First-principles data

| Compound | Symmetry | Method | Remark | Result |
|---|---|---|---|---|
| AlY2H2 | I4/mmm | r²SCAN | - | unit cell volume (10 atoms) 166.3 Å³; volume per atom 16.63 Å³ |
| Ni3Fe2Mn | P4/mmm | HSE06 | doubtful | unit cell volume (6 atoms) 74.65 Å³ |
| Rh2Ca4Ba | Ima2 | r²SCAN | - | unit cell volume (Z = 4) 906.9 Å³ |
| MnCrP2O8 | P21/m | r2SCAN+U | - | unit cell volume 264.0 Å³; number of formula units Z 2 |
| Ni5CuIn2 | R-3m | PBEsol | - | unit cell volume (hexagonal axes, Z = 3) 303.2 Å³ |
| ZnIn2PbO6 | P-6m2 | PBE | - | unit cell volume 137.4 Å³; number of formula units Z 1; volume per atom 13.74 Å³ |
| CuSrSi | P63/mmc | r2SCAN+SOC | - | unit cell volume 135.8 Å³; number of atoms in the cell 6 |
| CuFeS2 | P-4m2 | PET-OMat-S (machine-learned potential) | - | unit cell volume 70.96 Å³; number of formula units Z 1 |